Calculated properties

| Crystal | Space group | Theory | Result |
|---|---|---|---|
| LiPb2IO6 | C2/m | DFT-r2SCAN | number of electrons in occupied 6s states per Pb atom 1.9; VBM-referenced center of mass of the occupied Pb 6s partial DOS -5.32 eV; number of electrons in occupied 6p states per Pb atom 0.9; VBM-referenced center of mass of the occupied Pb 6p partial DOS -3.10 eV; number of electrons in occupied 5p states per I atom 1.4; VBM-referenced center of mass of the occupied I 5p partial DOS -6.08 eV |
| CaMg5P4 | P-3m1 | DFT-r2SCAN | number of electrons in occupied 3p states per P atom 5.0; VBM-referenced center of mass of the occupied P 3p partial DOS -2.10 eV |
| Cu8AlSi2 | Immm | DFT-r2SCAN | number of electrons in occupied 3d states per Cu atom 9.7; occupied Cu 3d band center relative to the Fermi level -3.68 eV; number of electrons in occupied 3p states per Al atom 2.9; occupied Al 3p band center relative to the Fermi level -3.83 eV; number of electrons in occupied 3p states per Si atom 3.5; occupied Si 3p band center relative to the Fermi level -4.41 eV |
| Ni5P2 | Ibam | DFT-r2SCAN | number of electrons in occupied 3d states per Ni atom 8.9; occupied Ni 3d band center relative to the Fermi level -2.34 eV; number of electrons in occupied 3p states per P atom 3.8; occupied P 3p band center relative to the Fermi level -6.06 eV |
| Ba2Mg12Zn7 | P-6 | DFT-r2SCAN | number of electrons in occupied 5p states per Ba atom 6.0; occupied Ba 5p band center relative to the Fermi level -13.69 eV; number of electrons in occupied 3d states per Zn atom 10; occupied Zn 3d band center relative to the Fermi level -7.39 eV |
| Cr2BrCl3 | Pm | r2SCAN+U+rVV10 | number of electrons in occupied 3d states per Cr atom 4.6; VBM-referenced center of mass of the occupied Cr 3d partial DOS -1.91 eV; number of electrons in occupied 4p states per Br atom 5.4; VBM-referenced center of mass of the occupied Br 4p partial DOS -3.38 eV; number of electrons in occupied 3p states per Cl atom 5.5; VBM-referenced center of mass of the occupied Cl 3p partial DOS -4.03 eV |
| Ni2RhCu2 | C2/m | DFT-r2SCAN | number of electrons in occupied 3d states per Ni atom 8.8; occupied Ni 3d band center relative to the Fermi level -1.97 eV; number of electrons in occupied 4d states per Rh atom 8.5; occupied Rh 4d band center relative to the Fermi level -2.82 eV; number of electrons in occupied 3d states per Cu atom 9.7; occupied Cu 3d band center relative to the Fermi level -2.98 eV |
| ZrPt5Au2 | Fmmm | DFT-r2SCAN | number of electrons in occupied 4d states per Zr atom 2.8; occupied Zr 4d band center relative to the Fermi level -3.67 eV; number of electrons in occupied 5d states per Pt atom 9.0; occupied Pt 5d band center relative to the Fermi level -3.24 eV; number of electrons in occupied 5d states per Au atom 9.7; occupied Au 5d band center relative to the Fermi level -4.58 eV |
| AuGeS | Pmn21 | DFT-r2SCAN | number of electrons in occupied 5d states per Au atom 9.4; occupied Au 5d band center relative to the Fermi level -5.21 eV; number of electrons in occupied 4s states per Ge atom 1.7; occupied Ge 4s band center relative to the Fermi level -8.34 eV; number of electrons in occupied 4p states per Ge atom 2.4; occupied Ge 4p band center relative to the Fermi level -4.27 eV |
| Tl2RhF8 | C2/m | DFT-r2SCAN | number of electrons in occupied 6s states per Tl atom 1.0; occupied Tl 6s band center relative to the Fermi level -5.25 eV; number of electrons in occupied 6p states per Tl atom 0.5; occupied Tl 6p band center relative to the Fermi level -5.67 eV; number of electrons in occupied 4d states per Rh atom 7.0; occupied Rh 4d band center relative to the Fermi level -2.71 eV |
| ScMnRuSi2 | I-4m2 | DFT-r2SCAN | number of electrons in occupied 3p states per Si atom 3.1; occupied Si 3p band center relative to the Fermi level -3.71 eV |
| Y3As2Se | Immm | DFT-r2SCAN | number of electrons in occupied 4d states per Y atom 2.0; number of electrons in occupied 4s states per As atom 1.5; occupied As 4s band center relative to the Fermi level -11.33 eV; number of electrons in occupied 4p states per As atom 4.0; occupied As 4p band center relative to the Fermi level -3.20 eV; number of electrons in occupied 4p states per Se atom 4.7 |